First-principles data

crystal & symmetry & functional & result \\
\hline
ordered Si₀.₃₇₅Ge₀.₆₂₅ & P4̄3m & LDA & volume of the unit cell 170.1 Å³; number of atoms in the cell 8 \\
CaP₂Rh₂ & I4/mmm & r²SCAN & volume of the unit cell (Z = 2) 155.7 Å³ \\
Au₂Nb₂ReRu & Pmma & r²SCAN & volume of the unit cell 198.5 Å³; number of formula units Z 2 \\
ordered MgSnAs₁.₅P₀.₅ & C2 & r2SCAN+rVV10 & volume of the unit cell (16 atoms) 426.9 Å³; volume per atom 26.68 Å³ \\